Simulation summary

Compound & Symmetry & Method & Volume of the conventional unit cell [Å³] & Number of atoms in the cell \\
\hline
Ga3Zr & I4/mmm, #139 & DFT (PBE) & 140.7 & 8 \\